First-principles data

Within r2SCAN with HSE06's shift, Al0.7Mg0.2Ti0.1O1.45 glass (remark: a learned potential made the glass) is found to have a computed Tauc optical gap of 4.536 eV and an index of refraction at 633 nm of 1.737.
HfZrAlOxNy glass (Hf:Zr:Al = 78:17:5, O:N = 63:37) was studied in r2SCAN with HSE06's shift (remark: a learned potential made the glass), where its computed Tauc optical gap equals 3.547 eV and its index of refraction at 633 nm equals 2.407.
Within r2SCAN with HSE06's shift, amorphous Ge40Te39S21 (remark: a learned potential made the glass; this method failed a lab check: Tauc gap, between like materials) is found to have a computed Tauc optical gap of 0.617 eV.
amorphous 74.2SnO2-18.3WO3-7.5Ga2O3 (mol%) was studied in r2SCAN with HSE06's shift (remark: a learned potential made the glass), where its computed Tauc optical gap equals 3.299 eV and its index of refraction at 633 nm equals 2.047.
Within r2SCAN with HSE06's shift, amorphous Si78B14Ca8 oxynitride with 78% N (remark: a learned potential made the glass) is found to have a computed Tauc optical gap of 4.731 eV and an index of refraction at 633 nm of 1.920.
Ge0.4Sb0.21Te0.39 glass was studied in r2SCAN with HSE06's shift (remark: a learned potential made the glass; this method failed a lab check: Tauc gap, between like materials), where its computed Tauc optical gap equals 0.466 eV.
Within r2SCAN with HSE06's shift, amorphous Al53Si47 oxynitride with 15% N (remark: a learned potential made the glass) is found to have a computed Tauc optical gap of 5.646 eV and an index of refraction at 633 nm of 1.666.
Within r2SCAN with HSE06's shift, Ta0.51Ti0.49O2.255 glass (remark: a learned potential made the glass) is found to have a computed Tauc optical gap of 4.187 eV and an index of refraction at 633 nm of 2.244.
Within r2SCAN with HSE06's shift, Hf0.55Nb0.25Mg0.12Al0.08O1.965 glass (remark: a learned potential made the glass) is found to have a computed Tauc optical gap of 4.427 eV and an index of refraction at 633 nm of 2.086.
Ge0.28Sb0.1Se0.62 glass was studied in r2SCAN with HSE06's shift (remark: a learned potential made the glass; this method failed a lab check: Tauc gap, between like materials), where its computed Tauc optical gap equals 1.459 eV.
Ge0.26Sb0.29Te0.24Se0.21 glass was studied in r2SCAN with HSE06's shift (remark: a learned potential made the glass; this method failed a lab check: Tauc gap, between like materials), where its computed Tauc optical gap equals 0.568 eV.
Hf0.51Zr0.39Ti0.1O2 glass was studied in r2SCAN with HSE06's shift (remark: a learned potential made the glass), where its computed Tauc optical gap equals 4.627 eV and its index of refraction at 633 nm equals 2.153.
Al0.57B0.35Si0.08O1.54 glass was studied in r2SCAN with HSE06's shift (remark: a learned potential made the glass), where its computed Tauc optical gap equals 6.600 eV and its index of refraction at 633 nm equals 1.603.
BSiZrOxNy glass (B:Si:Zr = 45:32:23, O:N = 80:20) was studied in r2SCAN with HSE06's shift (remark: a learned potential made the glass), where its computed Tauc optical gap equals 4.541 eV and its index of refraction at 633 nm equals 1.784.
Al0.59Ta0.32La0.09O1.82 glass was studied in r2SCAN with HSE06's shift (remark: a learned potential made the glass), where its computed Tauc optical gap equals 5.08 eV and its index of refraction at 633 nm equals 1.898.
As0.05Se0.9S0.05 glass was studied in r2SCAN with HSE06's shift (remark: a learned potential made the glass; this method failed a lab check: Tauc gap, between like materials), where its computed Tauc optical gap equals 1.43 eV.